First-principles data

formula & space group & system & theory & remark & surface energy σ [J/m^2] & expt. \\
\hline
FeKO$_{2}$ & R3, no. 146 & (01$\bar{1}$2) surface plane & r²SCAN & may be polar & 0.6 & - \\
Cu$_{4}$MgCa & F$\bar{4}$3m, no. 216 & (110) surface plane & r²SCAN & - & 1.2 & - \\
alpha-PbO2-type MgF$_{2}$ & - & (010) surface plane, top layer 2 F, then Mg & r²SCAN & - & 0.9 & - \\
ordered In$_{0.5}$Ga$_{0.5}$S & Pmn2$_{1}$, no. 31 & (011) surface plane & r²SCAN+rVV10 & - & 0.6 & - \\
Ga$_{3}$OBr$_{5}$ & P$\bar{1}$, no. 2 & (1$\bar{1}$1) surface plane & r²SCAN+rVV10 & - & 0.1 & - \\
ZnNiBa$_{2}$ & R3m, no. 160 & (11$\bar{2}$0) surface plane, 4.3 Å film & WC & - & 0.8 & - \\
Al$_{10}$MgO$_{16}$ & R3m, no. 160 & (10$\bar{1}$1) surface plane & r²SCAN+rVV10 & may be polar & 1.9 & - \\
NbRaO$_{3}$ & Pm$\bar{3}$m, no. 221 & (110) surface plane & r²SCAN & - & 1.3 & - \\
SnRh$_{5}$ & Cmmm, no. 65 & (010) surface plane, 5.8 Å film & N12 & doubtful: it includes the strain energy of another functional's geometry & 2.6 & - \\
SnPd$_{3}$Cs$_{2}$Se$_{6}$ & R$\bar{3}$m, no. 166 & (0001) surface plane & r²SCAN+rVV10 & - & 0.2 & - \\
Ti$_{4}$HfN$_{4}$ & C2/m, no. 12 & (101) surface plane & r²SCAN+rVV10 & - & 1.9 & - \\
Nb$_{2}$Sr$_{7}$O$_{12}$ & P2/c, no. 13 & (10$\bar{1}$) surface plane & r²SCAN & - & 1.0 & - \\
Bi$_{2}$O$_{6}$S & C2/c, no. 15 & (110) surface plane, top layer Bi, then Bi and 5 O & r²SCAN & - & 0.5 & - \\
NbCoLaCaO$_{6}$ & Pc, no. 7 & (11$\bar{3}$) surface plane & r²SCAN & - & 1.2 & - \\
Zr$_{3}$MgO & Pm$\bar{3}$m, no. 221 & (100) surface plane & r²SCAN & - & 1.4 & - \\
AlCuPt$_{2}$ & P4/mmm, no. 123 & (101) surface plane & r²SCAN & - & 2.0 & - \\
Cr$_{5}$B$_{6}$ & Cmmm, no. 65 & (081) surface plane & r²SCAN & - & 2.8 & - \\
V2BeSi3 & C2221 & (101) surface & r²SCAN & - & 2.1 & - \\
Ge$_{8}$AsTe & Cmc2$_{1}$, no. 36 & (010) surface plane & r²SCAN+D4 & - & 1.0 & - \\
MnCdO$_{3}$ & Pnma, no. 62 & (120) surface plane & r²SCAN+U & - & 1.3 & - \\
Ni$_{2}$PtZr$_{2}$ & P4/mbm, no. 127 & (100) surface plane, 3.4 Å film & HSE & doubtful: it includes the strain energy of another functional's geometry & 2.2 & - \\
Tl$_{2}$MnF$_{5}$·H$_{2}$O & Cmcm, no. 63 & (110) surface plane, top layer half a plane of Tl, then O & r²SCAN+U+rVV10 & - & 0.3 & - \\
Sn$_{2}$Rh$_{2}$Sr & P4/nmm, no. 129 & (100) surface plane, 4.5 Å film & r²SCAN+SOC & doubtful: it includes the strain energy of another functional's geometry & 1.0 & - \\
alpha-Zr & - & (10$\bar{1}$1) surface plane, top layer Zr, then Zr & r²SCAN & - & 1.7 & Zr (α (hcp), P63/mmc): mean surface energy = 1.9 J/m² \\